Simulation summary

WO2 in No. 31; r2SCAN; total magnetic moment per formula unit: 0.00 μB
CoCu2Ni2 in I4mm; HSE12 (remark: another spin order may be lower); total magnetic moment per formula unit: 3.70 μB
GaSc3N in No. 221; r2SCAN; total magnetic moment per formula unit: 0.00 μB
ramsdellite MnO2 in Pnma; LDA+U (remark: not the ground state); total magnetic moment per formula unit: 3.0 μB
SnFeAg2S4 in No. 31; PBEsol (remark: not the ground state); total magnetic moment per formula unit: 4.0 μB
AlAsO4 in No. 152; r2SCAN+rVV10; total magnetic moment per formula unit: 0.00 μB
β-GaNaO2; HSE06; total magnetic moment per formula unit: 0.00 μB
InTlIr4U4 in No. 83; HSE06 (remark: another spin order may be lower); total magnetic moment per formula unit: 8.37 μB
Mn6Ti2N7 in P4/mmm; r2SCAN; total magnetic moment per formula unit: 6.97 μB
ClF·HF in No. 4; r2SCAN+D4; total magnetic moment per formula unit: 0.00 μB
GaPrTe2 in No. 63; r2SCAN+rVV10 (remark: 4f moments left out); total magnetic moment per formula unit: 0.00 μB
Ni9PdFeMn in No. 99; LDA (remark: another spin order may be lower); total magnetic moment per formula unit: 11.26 μB
UAsSb in No. 129; PBEsol; total magnetic moment per formula unit: 0.00 μB
ZnRuGe in No. 43; r2SCAN; total magnetic moment per formula unit: 0.00 μB
ZnCoBa2O2S2 in No. 156; v2-sregTM (remark: another spin order may be lower); total magnetic moment per formula unit: 3.00 μB
Be5Sc in No. 191; r2SCAN; total magnetic moment per formula unit: 0.00 μB
PdNiAg2F6 in No. 2; r2SCAN+U; total magnetic moment per formula unit: 2.0 μB
Co2P in No. 225; r2SCAN; total magnetic moment per formula unit: 0.00 μB
Bi2Y2O7 in No. 227; r2SCAN; total magnetic moment per formula unit: 0.79 μB
Li3BS3 in No. 62; r2SCAN+rVV10; total magnetic moment per formula unit: 0.00 μB
PtFeAcO6 in No. 149; r2SCAN+U; total magnetic moment per formula unit: 0.00 μB
KNiO2 in C2/m; r2SCAN+U (remark: the magnetic order is undecided); total magnetic moment per formula unit: 1.0 μB
Nb2Ti2BaO6 in No. 123; r2SCAN; total magnetic moment per formula unit: 0.00 μB
gamma′-Co4N; PBEsol; total magnetic moment per formula unit: 6.32 μB
Ni5Li2H7 in No. 12; r2SCAN; total magnetic moment per formula unit: 0.00 μB
IrNi2O4 in No. 71; r2SCAN+U; total magnetic moment per formula unit: 0.00 μB
Ag3Ti5 in No. 115; r2SCAN (remark: another spin order may be lower); total magnetic moment per formula unit: 3.00 μB
Rb2AgLuI6 in Fm-3m; HSE06; total magnetic moment per formula unit: 0.00 μB
Sc2Mg3Ni4Al7 in Cm; r2SCAN; total magnetic moment per formula unit: 0.00 μB
V4O3F2 in No. 164; r2SCAN+U+rVV10; total magnetic moment per formula unit: 0.00 μB
Ni5Zn in No. 191; LDA; total magnetic moment per formula unit: 0.12 μB
SnWF6 in C2/c; r2SCAN+U; total magnetic moment per formula unit: 2.0 μB